formula & space group & case & method & remark & result \\
\hline
amorphous Ti79La13Nb8 oxide & - & - & r²SCAN+rVV10 & a learned potential made the glass & ρ 4.446 g/cc; Young's modulus 115.441 GPa; ⟨CN_cation⟩ 6.010; avg. bond length 2.046 Å; formation energy -3.346 eV per atom \\
orthorhombic RaSbO2Cl & Cmcm & - & r²SCAN & - & electron density-of-states effective mass 1.5 m_0; 300 K effective density of conduction-band states N_C 4.6e+19 cm^-3; energy difference between the first and second conduction bands 1.13 eV; hole eff. mass 3.5 m_0; density-of-states mass m_d* for holes 6.1 m_0; hole effective density of states (Nv) at room temperature 3.8e+20 cm^-3 \\
vacancy-ordered double perovskite Cs2TeBr6 & Fm-3m & - & r²SCAN & - & softest optical mode frequency at q = 0 (negative if unstable) 29.60 cm⁻¹ \\
tetragonal GaNbVO6 & P42nm & - & r²SCAN+U & - & mean V spin magnetic moment including the spin polarization it induces 1 μ_B \\
geikielite (MgTiO3) & - & -1.5% uniaxial strain along [0001] & SevenNet-l3i5+D3(BJ) (machine-learned potential) & - & strain energy E_s 1.556 meV per atom; uniaxial stress (tension positive) -3.232 GPa \\
MnCoNiGe & F-43m & - & r²SCAN & - & V/N 12.1 Å³ per atom \\
Sc3Ir2PdSn3 & P-62m & - & r²SCAN & - & worst-axis resistivity scaling figure of merit ρ_0 × λ 83.9 ×10⁻¹⁶ Ω m² \\
wolframite-type ScTaO4 & - & Ta-on-Sc antisite defect & HSE & further charges may be stable & (2+/+) charge transition level above the VBM 4.56 eV; (2+/+) charge transition level below the CBM 1.27 eV; (+/0) charge transition level above the VBM 5.06 eV; donor ionization energy (+/0) 0.76 eV; (0/2−) charge transition level above the VBM 5.54 eV; (0/2−) charge transition level below the CBM 0.28 eV \\
triclinic MgFe4(PO4)4 & P1 & - & HSE & - & magnitude of the largest Fe magnetic moment within atomic spheres 3.89 μ_B; magnitude of the largest O magnetic moment within atomic spheres 0.13 μ_B \\
monoclinic CoF4 & P21/c & - & r²SCAN+U & - & mass density 3.65 g/cc; formation energy ΔE_cp relative to the most competing phases 15 meV per atom \\
glassy Al-O-N (42.9 at.% O and 14.3 at.% N, balance Al) & - & substitutional C impurity at the N site, mean over sites & HSE & this method failed its lab check in oxides; a learned potential made the glass & (2+/0) charge transition level above the VBM 1.49 eV; (2+/0) charge transition level below the CBM 3.08 eV; (+/−) charge transition level above the VBM 1.97 eV; (+/−) charge transition level below the CBM 2.60 eV \\
rhombohedral La2Pt15Au2 & R-3m & - & r²SCAN & - & electronic density of states at the Fermi level N(E_F) 0.71 per eV per atom \\